{"compound": "Au2SeCl2", "space_group": "P-1", "method": "HISS", "calculated E_g [eV]": 0.60}
{"compound": "trigonal Cs₃Ag₂CdF₉", "space_group": "P3̄m1", "method": "HSE06", "calculated E_g [eV]": 0.41}
{"compound": "ScCuSn", "space_group": "F-43m", "method": "HSE06", "calculated E_g [eV]": 0.00}
{"compound": "monoclinic Ti₂Fe₃Pt₄", "space_group": "C2/m", "method": "PBEsol", "calculated E_g [eV]": 0.00}
{"compound": "orthorhombic Cs(HF)(H₂PO₄)", "space_group": "Pbca", "method": "HSE06", "calculated E_g [eV]": 7.48}
{"compound": "orthorhombic Ba₄Ir", "space_group": "Fdd2", "method": "r2SCAN", "calculated E_g [eV]": 0.00}
{"compound": "orthorhombic iridium disulphide", "space_group": "Pnma", "method": "r2SCAN+D4", "calculated E_g [eV]": 0.64, "expt.": "optical gap = 0.9 eV (300 K, direct)"}
{"compound": "monoclinic RbCuICl₆", "space_group": "C2", "method": "HSE06", "calculated E_g [eV]": 2.75}